Computed values

Task: estimate the G0W0@r2SCAN (with r2SCAN's spin-orbit coupling added) result for Ga2GeSe in P-4m2, No. 115.
Answer: calculated least direct gap by G0W0 with spin-orbit coupling 0.71 eV and calculated excess of the least direct gap over the band gap by G0W0 with spin-orbit coupling 0.00 eV

Task: estimate the G0W0@r2SCAN (with r2SCAN's spin-orbit coupling added) result for Ga3SbTe3 in R3m, No. 160.
Answer: calculated least direct gap by G0W0 with spin-orbit coupling 0.99 eV and calculated excess of the least direct gap over the band gap by G0W0 with spin-orbit coupling 0.13 eV

Q: What does G0W0@r2SCAN give for Ca2Ti3O8 in C2/m, No. 12?
A: The calculated least direct gap by G0W0 with spin-orbit coupling is 5.07 eV and the calculated excess of the least direct gap over the band gap by G0W0 with spin-orbit coupling is 0.18 eV.

Q: What does G0W0@r2SCAN (with r2SCAN's spin-orbit coupling added) give for La10MgTi7O30 in P3, No. 143?
A: The calculated least direct gap by G0W0 with spin-orbit coupling is 4.57 eV and the calculated excess of the least direct gap over the band gap by G0W0 with spin-orbit coupling is 0.05 eV.

Task: estimate the G0W0@r2SCAN (with r2SCAN's spin-orbit coupling added) result for NaLaSe2 in R-3m, No. 166.
Answer: calculated least direct gap by G0W0 with spin-orbit coupling 3.94 eV and calculated excess of the least direct gap over the band gap by G0W0 with spin-orbit coupling 0.60 eV